Computed values

crystal & symmetry & method & remark & result \\
\hline
InAlBP3 & Cm & DFT-r2SCAN & - & unit cell volume (12 atoms) 223.4 Å³ \\
CsHgSbTe3 & Cc & DFT-r2SCAN & - & unit cell volume (Z = 4) 932.6 Å³ \\
MgMoO4·H2O & C2/c, monoclinic & DFT-r2SCAN & - & unit cell volume (36 atoms) 429.5 Å³ \\
BiLiOSr2 & P4/mmm, tetragonal & SG4 & - & unit cell volume (5 atoms) 117.4 Å³; volume per atom 23.48 Å³ \\
NbSi4W & P4/nmm, tetragonal & DFT-PBEsol & - & unit cell volume (12 atoms) 166.6 Å³; volume per atom 13.88 Å³ \\
Ca3Cd6BiSb2 & C2/m & PET-OMat-S (machine-learned potential) & - & unit cell volume (24 atoms) 629.8 Å³ \\
N18Nb35Re & Cm, monoclinic & DFT-r2SCAN & - & unit cell volume (108 atoms) 1449 Å³; volume per atom 13.42 Å³ \\
Al2As8Ga5In & Cm, monoclinic & DFT-PBE & - & unit cell volume 779.6 Å³; number of formula units Z 2 \\
Hf2Na2OSb2 & I4/mmm, tetragonal & DFT-r2SCAN & - & unit cell volume 315.6 Å³; number of formula units Z 2 \\
Ca3Pd6Sn5 & Pmmn, orthorhombic & DFT-r2SCAN & - & unit cell volume (28 atoms) 586.9 Å³ \\
AuGeSc & P6_3mc, hexagonal & rev-vdW-DF2 & - & unit cell volume (Z = 2) 112.7 Å³ \\
B8CrFe & P2/m, monoclinic & MACE-MPA-0 (machine-learned potential) & - & unit cell volume (Z = 1) 72.93 Å³ \\
BaLa2O5Zn & I4/mcm, tetragonal & r²SCAN+rVV10 & - & unit cell volume 545.8 Å³; number of formula units Z 4; volume per atom 15.16 Å³ \\
SrRu2O6 & Pnma & DFT-r2SCAN & - & unit cell volume (36 atoms) 443.2 Å³; volume per atom 12.31 Å³ \\
I3InMn & C2/m, monoclinic & DFT-PBEsol & not the ground state & unit cell volume (Z = 4) 755.4 Å³; volume per atom 37.77 Å³ \\
IrTi3 & P4/mmm, tetragonal & DFT-HSE06 & - & unit cell volume (4 atoms) 61.43 Å³ \\
O24SiTi11 & C2, monoclinic & r²SCAN+U & - & unit cell volume (72 atoms) 807.8 Å³ \\
GdIr2Si & Pnma, orthorhombic & PBE+U & - & unit cell volume 276.0 Å³; number of atoms in the cell 16 \\
H2I2O3Pb3 & C2/m, monoclinic & DFT-r2SCAN & - & unit cell volume 972.8 Å³; number of atoms in the cell 40 \\
AuAg7InSn & Pm & DFT-PBEsol & - & unit cell volume 181.7 Å³; number of atoms in the cell 10; volume per atom 18.17 Å³ \\
Al3InO8Zn2 & R-3m, rhombohedral & DFT (LDA) & - & unit cell volume (hexagonal axes) 420.9 Å³; number of formula units Z 3 \\
elemental chromium & Im-3m, cubic & DFT-PBE & doubtful & unit cell volume 23.04 Å³; number of atoms in the cell 2 \\
epsilon1-Cu3Ge & Pmmn & DFT-PBEsol & - & unit cell volume (8 atoms) 97.76 Å³ \\
AlIn2P3 & Cc, monoclinic & PET-OMat-S (machine-learned potential) & - & unit cell volume (24 atoms) 584.2 Å³; volume per atom 24.34 Å³ \\
C2CrMnO6 & R-3, rhombohedral & DFT-PBE & - & unit cell volume (hexagonal axes) 306.1 Å³; number of formula units Z 3 \\
Al3IrNb2 & P6_3/mmc, hexagonal & DFT-r2SCAN & - & unit cell volume 185.1 Å³; number of formula units Z 2 \\
ordered SnS0.5Se0.5 & R-3m, rhombohedral & MACE-MPA-0 (machine-learned potential) & - & unit cell volume (hexagonal axes, 12 atoms) 317.3 Å³ \\
HfMn2V & Fm-3m, cubic & DFT-PBEsol & - & unit cell volume (16 atoms) 212.2 Å³ \\
CHfN2Ti6Zr2 & Cm, monoclinic & AM05 & - & unit cell volume (24 atoms) 357.7 Å³ \\
distrontium copper trioxide & Immm, orthorhombic & DFT-PBEsol & - & unit cell volume (12 atoms) 170.3 Å³ \\
Au2SrZn5 & Immm, orthorhombic & DFT-r2SCAN & - & unit cell volume 304.0 Å³; number of atoms in the cell 16 \\
AgMg2Zn & Fm-3m, cubic & DFT-r2SCAN & - & unit cell volume (16 atoms) 283.2 Å³ \\